## La2Ni4SbP3 (P-4m2)
r2SCAN meta-GGA results
cell volume: 165.8 Å³
number of formula units Z: 1